{"formula": "orthorhombic Cr2ZrTaO8", "sg": "Cmmm, no. 65", "xc": "r2SCAN+U", "atomic volume [A^3/atom]": 11}
{"formula": "monoclinic C4H10Cl2S2Zn", "sg": "P21/c, no. 14", "xc": "r2SCAN+rVV10", "calculated direct gap Eg^dir [eV]": 5.14}
{"formula": "CdC7H2O6·3H2O", "sg": "P1", "xc": "r2SCAN", "second-order elastic constant C45 [GPa]": -5.6, "second-order elastic constant C46 [GPa]": 0.0, "second-order elastic constant C56 [GPa]": -1.9}
{"formula": "AlGaS2Te", "sg": "Imm2", "case": "1 + 1 superlattice", "xc": "DSH", "E_onset (α = 10 μm⁻¹) [eV]": 4.028, "optical reflectance for 589 nm light [%]": 17.04, "refractive index n (λ = 589 nm)": 2.406, "k at 589 nm": 0.000, "refractive index n (λ = 193 nm)": 2.774, "k at 193 nm": 1.639}